First-principles data

compound & space group & theory & result \\
\hline
Hf2ZrSiO8 & P-42m & GAM & cell volume V 128.4 Å³; number of atoms in the cell 12 \\
Ca2Ni4Ge3P & P4mm & DFT (r2SCAN) & cell volume V (Z = 1) 157.9 Å³ \\
BaIrGe & P4/nmm & DFT (PBEsol) & cell volume V (Z = 2) 164.3 Å³ \\
calcite-type VBO3 & R-3c & rev-vdW-DF2 & cell volume V (hexagonal axes) 267.9 Å³; number of atoms in the cell 30 \\